First-principles data

formula  space group  method  result
CaPtH2  R-3m  SCAN+rVV10  conventional cell volume (hexagonal axes) 168.6 Å³; number of atoms in the cell 12
Ta2NbB4  Immm  DFT-HSE06  conventional cell volume 144.0 Å³; number of formula units Z 2
HfMo2  Fd-3m  OFR2  conventional cell volume 423.1 Å³; number of formula units Z 8; volume per atom 17.63 Å³
Y2RuMg  P4/mmm  OFR2  conventional cell volume 94.08 Å³; number of atoms in the cell 4
SmRh2  Fd-3m  HSEsol  conventional cell volume (Z = 8) 414.7 Å³
Nb3Ni  Pm-3n  DFT (LDA)  conventional cell volume 124.5 Å³; number of atoms in the cell 8; volume per atom 15.56 Å³
MnGa3As4  P-43m  DFT-r2SCAN  conventional cell volume (8 atoms) 183.5 Å³; volume per atom 22.94 Å³
Hf3WO8  P-4m2  DFT-PBEsol  conventional cell volume (Z = 1) 126.6 Å³